{"compound": "MgSnP₂", "space_group": "P4̄m2, tetragonal", "method": "DFT-r2SCAN", "net magnetic moment per formula unit [μB]": 0.00}
{"compound": "Li₂MnSiSe₄", "space_group": "I4̄, tetragonal", "method": "DFT-PBEsol", "net magnetic moment per formula unit [μB]": 0.00}